First-principles data

LuZnPTe (space group R-3m) was studied in r²SCAN+D3(BJ), where its atomic volume equals 24.1 Å^3/atom.